First-principles data

With r2SCAN, we obtain for Ni2Fe5 (I4/mmm) an optical absorption per unit volume of a small spherical particle in water between 400 and 700 nm of 15 μm²/μm³ and an optical absorption per unit volume of a small spherical particle in water between 700 and 1350 nm of 5.3 μm²/μm³.